DFT results

compound, space group, method, energy above the ground-state hull [meV per atom], cohesive energy of the solid [eV/atom], DOS at the Fermi level [per eV per atom], γ_band [mJ/(mol K²)], density [g/cm^3], SOC-corrected formation energy [eV/atom]
Cu2Sb3, "R-3c, no. 167", DFT (r2SCAN), 108, 2.98, 0.37, 4.30, 7.58, 0.110